Calculated properties

* tetragonal gold tin antimonide AuSnSb2 in I-42d: r2SCAN meta-GGA cell volume V 519.1 Å³, number of atoms in the cell 16